DFT results

## double perovskite Sr2AlTaO6 (space group Fm-3m)
r2SCAN+rVV10 results
total spin moment per formula unit: 0.00 μB

## RhOF (space group Pmn21)
r2SCAN results
total spin moment per formula unit: 0.00 μB

## CoCu3 (space group C2/c)
PBEsol results
remark: another spin order may be lower
total spin moment per formula unit: 1.45 μB

## hexagonal Na2ThP2 (space group P63/mmc, hexagonal)
r2SCAN results
total spin moment per formula unit: 0.00 μB